DFT results

Task: estimate the PBEsol result for rutile tungsten dioxide (space group P42/mnm).
Answer: cell volume 66.00 Å³, number of formula units Z 2 and volume per atom 11.00 Å³

Task: estimate the MACE-MPA-0 (machine-learned potential) result for TiNi3GeSi3 (space group Pm).
Answer: cell volume 106.8 Å³ and number of atoms in the cell 8